Simulation summary

crystal	space group	functional	cell volume (14 atoms) [Å³]	volume per atom [Å³]
Bi₃Sn₃Pd	I4mm, no. 107	DFT (PBEsol)	361.9	25.85